Simulation summary

TlHf₂N [P6₃/mmc], elements: metals
functional: r2SCAN
minimum anti-site pair energy: 3.86 eV

Ir₂Ba₇Na₃ [Cmmm]
functional: r2SCAN
remark: another defect is cheaper
minimum anti-site pair energy: 0.72 eV